Calculated properties

Crystal	Space group	Method	Remark	Result
MgNiIn2	Cmcm	r2SCAN meta-GGA	-	density 6.78 g/cm³; E_compound − E_competing phases 16 meV/atom; E_coh 2.97 eV atom⁻¹; density of states at the Fermi level 0.34 per eV per atom
Ag6TeO12	R-3, no. 148	r2SCAN meta-GGA	-	density 6.87 g/cm³; E_compound − E_competing phases 194 meV/atom; E_coh 2.96 eV atom⁻¹
Nb4Fe3	P6/mmm	r2SCAN meta-GGA	-	density 8.42 g/cm³; E_compound − E_competing phases 20 meV/atom; E_coh 5.68 eV atom⁻¹; density of states at the Fermi level 0.91 per eV per atom
CoPd5CuGaS2	C222, no. 21	DFT (PBEsol)	-	density 9.42 g/cm³; E_compound − E_competing phases 156 meV/atom; density of states at the Fermi level 0.55 per eV per atom
InVF6	Fm-3m	r2SCAN+U	-	density 3.61 g/cm³
Zr3NbCu2	P4/mmm, no. 123	r2SCAN meta-GGA	elastically unstable	density 7.42 g/cm³
non-crystalline zinc indium tungsten oxide (Zn0.74In0.16W0.1O1.28)	-	r2SCAN+rVV10	a learned potential made the glass	density 6.305 g/cm³; Young's modulus (Y) 96.340 GPa; average cation CN 4.639; average bond distance 2.010 Å; ΔEf -1.724 eV atom⁻¹
MgTi4N5	C2/m, no. 12	r2SCAN meta-GGA	-	density 4.99 g/cm³; E_compound − E_competing phases 5 meV/atom; E_coh 6.24 eV atom⁻¹; density of states at the Fermi level 0.36 per eV per atom